DFT results

chalcostibite CuSbS<sub>2</sub> (Pnma, #62), conduction electrons by HSE06 with spin–orbit coupling → thermopower S with 1e+18 carriers/cm³ at 300 K -617 uV/K, thermopower S with 1e+19 carriers/cm³ at 300 K -419 uV/K, thermopower S with 1e+20 carriers/cm³ at 300 K -228 uV/K, thermopower S with 1e+21 carriers/cm³ at 300 K -74 uV/K
tetragonal CaScIr (P4/nmm, #129) by r²SCAN → maximum ρλ over the transport axes 35.7 ×10⁻¹⁶ Ω m²
VWSn (I4/mmm) by r2SCAN+SOC → electronic DOS in a window of about ±0.2 eV centered on the Fermi energy 0.857 states/eV per atom
hexagonal VWSe<sub>4</sub> (P-6m2, #187) by r2SCAN+rVV10 → B/G ratio 1.53, v<sub>l</sub> 3.46 km s⁻¹, shear-wave speed c<sub>s</sub> 2.04 km s⁻¹, v<sub>m</sub> 2.26 km s⁻¹, Debye temperature T<sub>D</sub> 246 K, amorphous limit of the lattice thermal conductivity 0.56 W m-1 K-1
SrAgGa2Sn (Imm2) by r²SCAN → crystal density 6.45 g/cc
CsK2TeF (P4/mmm) by r2SCAN+rVV10 → average Bader volume of Cs 35.4 Å³, average Bader volume of K 22.8 Å³, average Bader volume of Te 64.2 Å³, average Bader volume of F 16.8 Å³
rhombohedral Rb<sub>6</sub>PbF<sub>12</sub> (R-3, #148) by HSE → theoretical E<sub>g</sub> 0.0 eV
orthorhombic C<sub>6</sub>H<sub>15</sub>Cl<sub>3</sub>CuN<sub>2</sub>O (Pna2<sub>1</sub>, #33), at 1.5 GPa by rVV10 → lowest zone-center optical phonon frequency (negative if imaginary) 37.50 cm-1
orthorhombic BaVF<sub>5</sub> (P2<sub>1</sub>2<sub>1</sub>2<sub>1</sub>, #19) by r2SCAN+U → incompressibility 40 GPa
orthorhombic SrCuO<sub>2</sub> (Cmcm, #63), -3% biaxial strain in the (010) plane, other dimensions held by HSE → ΔE vs. the undeformed cell 17.75 meV/atom, average of the two in-plane principal stresses (tension taken as positive) -7.192 GPa
RbCaF<sub>3</sub>(100) [Pm-3m] on top of Li<sub>2</sub>CN<sub>2</sub>(213) [I4/mmm] by r2SCAN+rVV10 → separation work 0.62 J m⁻², closest atomic contact across the interface 1.86 Å, interface dipole potential -2.07 eV
Na2GeS3 (P21/c) by r²SCAN → stiffness coefficient c<sub>46</sub> -1.8 GPa
rhombohedral Au<sub>3</sub>Zn<sub>4</sub> (R-3m, #166) by r²SCAN → σ<sub>abs</sub>/V for a small spherical nanoparticle in water at λ = 400–700 nm 19 μm²/μm³, σ<sub>abs</sub>/V for a small spherical nanoparticle in water at λ = 700–1350 nm 2.1 μm²/μm³
monoclinic V<sub>3</sub>S<sub>4</sub> (C2/m, #12) by r²SCAN → N(E<sub>F</sub>) 0.071 per eV per atom
YNi6As4 (P-6m2) by r²SCAN → electron occupation of the 4d subshell per yttrium atom 2.4, electron occupation of the 3d subshell per nickel atom 8.9, centroid of the occupied Ni 3d PDOS (E<sub>F</sub> = 0) -2.27 eV, electron occupation of the 4s subshell per arsenic atom 1.6, centroid of the occupied As 4s PDOS (E<sub>F</sub> = 0) -12.53 eV, electron occupation of the 4p subshell per arsenic atom 3.8
triclinic Ba<sub>4</sub>ZrN<sub>4</sub>(001) slab (P-1, #2), outermost layer Ba, subsurface BaN<sub>2</sub>, from the bulk band edges by HSE (remark: The ionisation energy lies outside the usual range, so it may be wrong) → E<sub>vac</sub> − E<sub>VBM</sub> 1.3 eV
monoclinic CoPd<sub>2</sub>F<sub>9</sub> (C2, #5) by r2SCAN+U → effective valence band density of states (300 K) 4.7e+19 per cm³, spacing between the uppermost valence band and the next one of like spin 0.64 eV, energy offset to the valence-band maximum of the other spin channel 1.12 eV
monoclinic TaO(PO<sub>4</sub>) (Cc, #9) by r²SCAN → highest electromechanical coupling k² in the thickness-shear mode 31.0 %, maximum e<sub>31</sub>,f 6.29 C m⁻², largest piezoelectric energy harvesting (PEH) figure of merit 30.1 GPa
cubic ZrNiBi (F-43m, #216) by r²SCAN → unscreened Drude plasma energy 4.22 eV, ħω of the lowest plasmon 16.23 eV, solar absorptance at zero transmittance 55 %, visible transmittance T<sub>vis</sub> at a film thickness of 10 nm 24 %, average interband contribution to Im(ε) in the 800–2500 nm range 7.0
triclinic Ac<sub>2</sub>FePuO<sub>8</sub> (P-1, #2) by r2SCAN+U → distance to the convex hull 132 meV/atom, crystal density 8.01 g/cc, ΔH<sub>f</sub> (incl. SOC) -2.864 eV atom⁻¹
triclinic C<sub>32</sub>H<sub>36</sub>N<sub>8</sub>O<sub>2</sub>Tl<sub>2</sub> (P-1, #2) by r2SCAN+rVV10 shifted to the HSE06 gap → static refractive index n(0) 1.78, optical permittivity ε<sub>opt</sub> 3.18, n at 589 nm 1.82, zero-frequency electronic birefringence Δn(0) 0.183, refractive-index anisotropy at 589 nm 0.203, Abbe's number 28
trigonal La<sub>3</sub>ZnGa<sub>2</sub> (P-3m1, #164) by r²SCAN → stiffness coefficient c<sub>11</sub> 93.1 GPa, stiffness coefficient c<sub>12</sub> 36.2 GPa, stiffness coefficient c<sub>13</sub> 29.0 GPa, stiffness coefficient c<sub>33</sub> 100 GPa, stiffness coefficient c<sub>44</sub> 23.1 GPa, stiffness coefficient c<sub>14</sub> -8.9 GPa
cubic CaHF (F-43m, #216) by r²SCAN → electron band mass 3.10 m_0
orthorhombic YSc<sub>3</sub>InN<sub>5</sub> (Imm2, #44) by HSE → formation energy from the elements -1.5 eV atom⁻¹
hexagonal Ag<sub>6</sub>AuSn (P-6m2, #187) by r²SCAN → electron occupation of the 5p subshell per tin atom 3.3, centroid of the occupied Sn 5p PDOS (E<sub>F</sub> = 0) -3.41 eV
a-Hf–La–Si–O (26.6 at.% Hf, 4.8 at.% La, 2.7 at.% Si and 65.9 at.% O) by r2SCAN+rVV10 (remark: a learned potential made the glass; this method failed its lab check; its conductivities tend to be low) → diffuson thermal conductivity (Allen-Feldman) at 300 K 0.769 W m-1 K-1, thermal diffusivity at 300 K 0.320 mm²/s
tetragonal MnAgZn (P4/nmm, #129) by r²SCAN → total magnetic moment per atom 0.0 μB per atom
Immm V3B4(001) on Pm-3m BaSnO3(100) by r2SCAN+rVV10 (remark: this method failed a lab check: work of separation) → separation work 3.57 J m⁻²
orthorhombic HfPdGa<sub>2</sub> (Pnma, #62) by r²SCAN → lightness in the CIE L*a*b* color space 80, CIELAB red-green coordinate a* -3, CIELAB b* 3, C* (CIELAB color) 4
Fm-3m BaF2(111) on Im-3m Nb(110) by r2SCAN+rVV10 (remark: this method missed its lab check) → bulk static ε<sub>r</sub> of the film material along the surface normal 7.33, optical dielectric constant of the film's bulk crystal along the film normal 2.30
Sr4AuGa3 (Pmm2) by r²SCAN (remark: metallic, and in good metals electrons carry most of the heat) → B/G ratio 2.20, v<sub>l</sub> 3.27 km s⁻¹, shear-wave speed c<sub>s</sub> 1.74 km s⁻¹, v<sub>m</sub> 1.95 km s⁻¹, Debye temperature T<sub>D</sub> 185 K, amorphous limit of the lattice thermal conductivity 0.38 W m-1 K-1
rhombohedral KLuS<sub>2</sub> (R-3m, #166) by r²SCAN → average phonon frequency of the K atoms 129 cm-1, average phonon frequency of the Lu atoms 103 cm-1, average phonon frequency of the S atoms 229 cm-1